Calculated properties

formula  symmetry  system  expt.  method  remark  result
Sn2Si3Ge3  Pm  +1% uniaxial strain along [001]  -  PBEsol  -  mean atomic volume 24.4 Å³/atom
Pd4Y3La  #6  -  -  r2SCAN  -  partial DOS of La 5d states at EF per eV and La atom 0.96; partial DOS of La 4f states at EF per eV and La atom 0.093; partial DOS of Y 4d states at EF per eV and Y atom 0.84; partial DOS of Pd 4d states at EF per eV and Pd atom 0.10
BN  F-43m  C on N's site next to a vacancy of B  -  r2SCAN  C_N–v_B can rearrange into a lower defect  transition level ε(0/-) measured from the VBM 1.49 eV; transition level ε(-/2-) measured from the VBM 2.21 eV
BaB6  Pm-3m  -  -  rSCAN  doubtful: the gap is so narrow that the bands may be crossed or inverted  theoretical energy band gap 0.02 eV
fluorite-type MgF2  -  -  MgF2 (P42/mnm): band gap 12.0 eV  HSE06  -  theoretical energy band gap 8.64 eV
omeiite (OsAs2)  Pnnm  -  -  r2SCAN  -  average Bader charge of Os -0.03 e; average Bader charge of As 0.02 e
InHo3S6  #58  -  -  r2SCAN shifted to the HSE06 gap  4f levels left out  theoretical excess of the optical onset over the energy gap 0.64 eV; threshold energy for direct absorption of 10 per micrometer 3.43 eV; α_dir(589 nm) 0.21 per μm; ideal solar conversion efficiency of a 0.5 micron thick PV cell without phonon-assisted absorption 12.4 %
monazite-type CaSO4  P21/c  -  -  r2SCAN shifted to the HSE06 gap  -  threshold energy for direct absorption of 1 per micrometer 8.75 eV; theoretical excess of the optical onset over the energy gap 0.54 eV; threshold energy for direct absorption of 10 per micrometer 8.89 eV; α_dir(589 nm) 0.00 per μm; ideal solar conversion efficiency of a 0.5 micron thick PV cell without phonon-assisted absorption 0.0 %
GaInCuAgTe4  #82  Sr_Ag, in the growth limit that most favours this defect  -  r2SCAN+rVV10 with HSE06 band edges  -  ΔEf(q = +1) with the Fermi energy at the VBM 1.20 eV; ΔEf(q = 0) with the Fermi energy at the VBM 2.30 eV; ΔEf(q = -1) with the Fermi energy at the VBM 3.64 eV
CdMg2Cs3Cl9  #164  -  -  r2SCAN+rVV10  -  principal EFG component Vzz at the Mg site 0.023 ×10²¹ V/m²; electric field gradient asymmetry η at the magnesium nucleus 0.00; magnitude of the Mg quadrupole coupling constant 0.110 MHz; highest Mg NQR frequency 0.033 MHz; principal EFG component Vzz at the Cd site -0.33 ×10²¹ V/m²; electric field gradient asymmetry η at the cadmium nucleus 0.00
Al3CuRh4  #166  -  -  r2SCAN  -  average Bader charge of Rh -1.60 e; average Bader charge of Cu 0.17 e; average Bader charge of Al 2.07 e
HfZrGe4  Amm2  -  -  r2SCAN  -  mean imaginary part of the interband dielectric function from 800 to 2500 nm 35
SrLiPO4  #169  -  -  r2SCAN  -  G 42.7 GPa; Young's modulus 108 GPa; Poisson's ratio (μ) 0.26; mass density 3.55 g/cc; bulk modulus B 74.6 GPa; universal anisotropy 0.15
BiTeF  #156  -0.8% [11-20] uniaxial strain  -  rVV10  doubtful: it relaxed to a cell whose proportions differ from the given one's by over 8%  theoretical energy band gap 0.97 eV
RbRe3Cl10  C2/m  -  -  r2SCAN+rVV10  -  average Bader charge of Rb 0.87 e; average Bader charge of Re 1.34 e; average Bader charge of Cl -0.49 e
NiMg2Ca  #63  -  -  r2SCAN  -  hyperbolic window width 0.00 eV; mean imaginary part of the interband dielectric function from 800 to 2500 nm 31
MgSc8C5  #12  -  -  r2SCAN  -  optical reflectivity R at 450 nm 37 %; optical reflectivity R at 550 nm 39 %; optical reflectivity R at 633 nm 40 %; optical reflectivity R at 650 nm 42 %
Ca2GeO4  #70  holes  -  r2SCAN + SOC  -  Seebeck coefficient α for a doping density of 1e+18/cm³ at 900 K 807 μV/K; Seebeck coefficient α for a doping density of 1e+19/cm³ at 900 K 608 μV/K; Seebeck coefficient α for a doping density of 1e+20/cm³ at 900 K 410 μV/K; Seebeck coefficient α for a doping density of 1e+21/cm³ at 900 K 215 μV/K
Al2CuHf  #63  -  -  r2SCAN  -  unscreened free-carrier plasma energy ħω_p 3.53 eV; lowest of the three principal unscreened plasma energies 3.27 eV; lowest plasmon energy 16.37 eV; solar energy absorption of an opaque layer 45 %; daylight transmission at 10 nm thickness 27 %; hyperbolic window width 0.00 eV
WCsH2Cl8  #2  -  -  HSE06  -  theoretical energy band gap 1.43 eV
C16H10ZnN4S4  #5  (010)-plane biaxial strain: +1%  -  LDA  -  reciprocal of the direction-averaged inverse hole effective mass 4.315 m₀
NbBiO4  #15  -  -  r2SCAN  -  G 50 GPa; Young's modulus 134 GPa
HfSc3H8  #166  -  -  r2SCAN  -  theoretical energy band gap 0.00 eV
BPS4  #23  v_S  -  r2SCAN+rVV10 with HSE06 band edges  further charges may be stable  PL band width W(300 K) for electron capture by the +1 state 0.50 eV
L10 NiPt  P4/mmm  (100) surface, ending in half a plane of Ni over Pt  -  r2SCAN  -  work function Φ 4.72 eV
Ir5RhTa6  #71  -  -  r2SCAN  -  CIE L* 76; a* -3; yellowness (b*) -6; chroma in the CIE L*a*b* colour space 7
Mn3RuSi  P212121  -  -  r2SCAN  -  mass density 7.10 g/cc; decomposition energy (negative if stable) -22 meV atom⁻¹; cohesive energy Ec 4.50 eV per atom; density of states at the Fermi energy 0.23 per eV per atom
HgCd3S2Te2  #156  (11-20) slab, thickness t = 8.7 Å  -  r2SCAN  -  surface ionization potential 5.67 eV
Pb3CoLa5  #193  -  -  PBE  -  largest on-site spin moment 0.000 μ_B
Be2BaAs2  #139  -  -  r2SCAN  -  energy above the convex hull 0.0 meV atom⁻¹; cohesive energy Ec 3.85 eV per atom; mass density 5.12 g/cc
GaNi2Mg3La2  #8  -  -  r2SCAN  -  average Bader charge of La 1.07 e; average Bader charge of Ni -2.19 e; average Bader charge of Ga -1.01 e
Ca2RuIr3Si4  P-4m2  -  -  r2SCAN  -  elastic stiffness constant C11 234 GPa; elastic stiffness constant C12 121 GPa; elastic stiffness constant C13 129 GPa; elastic stiffness constant C33 215 GPa; elastic stiffness constant C44 49.3 GPa; elastic stiffness constant C66 70.6 GPa